Simulation summary

| formula | symmetry | method | remark | result |
|---|---|---|---|---|
| SnGe2O6 | C2, no. 5 | DFT-PBEsol | - | unit cell volume (Z = 2) 264.7 Å³; volume per atom 14.71 Å³ |
| CuNiCoSnS4 | P1 | r²SCAN+rVV10 | - | unit cell volume 150.4 Å³; number of formula units Z 1 |
| K2U2O7 (potassium diuranate) | P2_1/m, no. 11 | r²SCAN+rVV10 | - | unit cell volume 358.2 Å³; number of formula units Z 2 |
| Mg2Hg4Se3Te3 | P3m1, no. 156 | MACE-MPA-0+D3(BJ) (machine-learned potential) | - | unit cell volume 377.7 Å³; number of atoms in the cell 12; volume per atom 31.48 Å³ |
| pyrite-type SnO2 | Pa-3 | DFT-PBEsol | - | unit cell volume 134.0 Å³; number of formula units Z 4; volume per atom 11.17 Å³ |
| HoNi5Ge3 | Pnma, no. 62 | DFT-r2SCAN | - | unit cell volume (36 atoms) 488.9 Å³; volume per atom 13.58 Å³ |
| CaV2O6 (calcium metavanadate) | C2/m, no. 12 | AM05 | it relaxed far from the starting structure | unit cell volume 275.0 Å³; number of atoms in the cell 18 |
| Mg3CdO4 | C2/m, no. 12 | PET-MAD-S 1.6 (machine-learned potential) | - | unit cell volume 164.6 Å³; number of atoms in the cell 16; volume per atom 10.29 Å³ |
| Pd6AuIn8 | R-3, no. 148 | DFT-r2SCAN | - | unit cell volume (hexagonal axes) 891.3 Å³; number of atoms in the cell 45 |
| MoP (molybdenum phosphide) | P-6m2, no. 187 | r²SCAN+SOC | - | unit cell volume 28.84 Å³; number of atoms in the cell 2 |
| bcc tin | Im-3m, no. 229 | DFT-r2SCAN | - | unit cell volume (2 atoms) 53.66 Å³; volume per atom 26.83 Å³ |
| Y15AuTi15MoO56 | R-3m | DFT-r2SCAN | - | unit cell volume (hexagonal axes) 3113 Å³; number of atoms in the cell 264 |
| MgSnO2 | P2_1/m, no. 11 | MACE-MPA-0 (machine-learned potential) | - | unit cell volume (Z = 2) 132.7 Å³ |
| LiAuH2 | R-3m, no. 166 | PET-MAD-S 1.6 (machine-learned potential) | - | unit cell volume (hexagonal axes) 127.6 Å³; number of formula units Z 3 |
| TaCu2Ga | Fm-3m | PET-OMAD-S (machine-learned potential) | - | unit cell volume (16 atoms) 218.1 Å³ |
| KAu(N3)4 | C2/c, no. 15 | DFT-r2SCAN | - | unit cell volume 859.6 Å³; number of atoms in the cell 56 |
| chalcopyrite copper aluminum diselenide | - | PET-MAD-S 1.6+D3(BJ) (machine-learned potential) | - | unit cell volume 340.0 Å³; number of formula units Z 4; volume per atom 21.25 Å³ |
| La2NiO5 | Pc | r²SCAN+U | - | unit cell volume (64 atoms) 845.4 Å³ |
| GaAl6Sb4As3 | R3m, no. 160 | DFT-HSE06 | - | unit cell volume (hexagonal axes) 1110 Å³; number of formula units Z 3; volume per atom 26.44 Å³ |
| Ge2BiSb3S8 | Cm | rev-vdW-DF2 | - | unit cell volume 659.4 Å³; number of atoms in the cell 28 |
| rock-salt strontium selenide | - | PET-OMAD-S (machine-learned potential) | - | unit cell volume (Z = 4) 238.0 Å³ |
| TiZrN2 | P4/mmm, no. 123 | PET-MAD-S 1.6 (machine-learned potential) | - | unit cell volume (4 atoms) 43.98 Å³; volume per atom 10.99 Å³ |
| HfTi2C3 | P-3m1, no. 164 | DFT-r2SCAN | - | unit cell volume 65.63 Å³; number of atoms in the cell 6 |
| ZrTiGa | P4/nmm, no. 129 | DFT-r2SCAN | - | unit cell volume 112.2 Å³; number of formula units Z 2; volume per atom 18.70 Å³ |